Calculated properties

Q: What does DFT (PBEsol) give for rhombohedral Zn₃Mg₂S₄Se [R3m]?
A: The cell volume V (hexagonal axes) is 635.3 Å³, the number of formula units Z is 3 and the volume per atom is 21.18 Å³.